Simulation summary

| formula | symmetry | case | theory | remark | result |
|---|---|---|---|---|---|
| CoLa4Pt | #15 | - | r2SCAN | - | field gradient Vzz (Co) -12.8 ×10²¹ V/m²; field gradient's asymmetry (Co) 0.30; quadrupole coupling size (Co) 130 MHz; highest NQR line (Co) 27.6 MHz |
| Ca2GeSiSr2 | #74 | under biaxial strain of -3% in the (001) plane | GLLB-SC | - | hole mass (harmonic mean over directions) 0.390 m_e |
| CoMn2O6 | - | neutral Co on the Mn site in a sheet, periodic cell with 27 atoms | r2SCAN | not the ground state | electron affinity 7.66 eV |
| BaGe2S5 | #227 | positive charge carriers (holes) | HSE06 + SOC | - | highest power factor over relaxation time (300 K) 16 ×10¹⁰ W/(m K² s); highest power factor over relaxation time (600 K) 28 ×10¹⁰ W/(m K² s); highest power factor over relaxation time (900 K) 36 ×10¹⁰ W/(m K² s) |
| Ge6Mg7Nd4 | #12 | - | r2SCAN | - | mean Bader charge (Nd) 1.38 e; mean Bader charge (Mg) 1.48 e; mean Bader charge (Ge) -2.65 e |
| BaPd2Si2 | #12 | - | r2SCAN | - | interband ε2 (0.5 eV) 18; interband ε2 (0.75 eV) 15; interband ε2 (1 eV) 11; interband ε2 (1.25 eV) 12; interband ε2 (1.5 eV) 18; interband ε2 (2 eV) 16 |
| a-Nb0.2857O0.7143 | - | Ag at the Nb position, site-averaged | HSE06 | this method failed its lab check; a learned potential made the glass; only 1 of 6 sites gave a value | effective correlation energy U (charge -1) 0.74 eV |
| AsBi2In2Na2Sb5 | #11 | temperature: 600, bands: hse06, carriers: electrons, doping: 19 | AMSET without the carriers' screening of phonons (r2SCAN's bands fitted to HSE06's, with spin-orbit coupling) | - | mobility of electrons at 600 K by AMSET 41 cm²/(V s); mobility of electrons at 600 K by AMSET along the second-best axis 46 cm²/(V s); share of polar phonons in the pure crystal's scattering of electrons at 600 K 85 %; rate at which polar phonons scatter electrons in the pure crystal at 600 K 73.9 per ps; mobility with 10¹⁹ electrons per cm³ at 600 K by AMSET 37 cm²/(V s); conductivity with 10¹⁹ electrons per cm³ at 600 K by AMSET 60 S/cm |
| Bi5La3O12 | #217 | - | r2SCAN | - | strongest Raman line 117 cm-1; strongest Raman line percent of area 17; strongest Raman line efficiency 370 ×10⁻⁹ per cm per sr; total Raman efficiency 2100 ×10⁻⁹ per cm per sr; mean electronic permittivity 4.70 |
| Cu3TiTe2Se2 | Cmm2 | - | r2SCAN | - | mean interband ε2 from 800 to 2500 nm 3.8 |
| Mg6PtAu2 | Immm | - | r2SCAN | - | unscreened plasma energy of free electrons 6.48 eV; least unscreened plasma energy over polarisations 6.39 eV; lowest plasmon 8.93 eV; plasmonic quality −ε1/ε2 at 633 nm 1.6; sunlight absorbed by an opaque piece 22 %; daylight through a 10 nm film 29 % |
| B2CCo2Gd | #139 | - | r2SCAN | - | formation energy -0.38 eV/atom |
| Li2Cd5O5 | Amm2 | temperature: 300 | Boltzmann equation in r2SCAN | without scattering by electrons; metallic, and in good metals electrons carry most of the heat; the lattice part leaves out scattering by electrons, so may be too high | mean lattice thermal conductivity in r2SCAN at 300 K 3.29 W/(m K); lattice thermal conductivity in its worst direction at 300 K by the Boltzmann equation in r2SCAN 1.55 W/(m K); ratio of the best direction's lattice thermal conductivity to the worst's at 300 K by the Boltzmann equation in r2SCAN 2.77 |
| Na3Sc2InO6 | C2/m | - | r2SCAN | - | calculated band gap 4.30 eV |
| AsGa3Ni12 | #123 | - | r2SCAN | - | states at the Fermi level per eV per atom of its element (Ni 3d) 0.57; states at the Fermi level per eV per atom of its element (Ga 4s) 0.071; states at the Fermi level per eV per atom of its element (Ga 4p) 0.088; states at the Fermi level per eV per atom of its element (As 4s) 0.009; states at the Fermi level per eV per atom of its element (As 4p) 0.11 |
| hexagonal GaO3Y | #185 | Ga/Y site exchange, charge: 0 | r2SCAN | - | energy to exchange two nearby atoms 1.63 eV |